First-principles data

In experiments on SrO (Fm-3m), the cohesive energy is 5.205 eV per atom. rock-salt SrO was studied in r2SCAN, where its cohesive energy equals 5.29 eV/atom.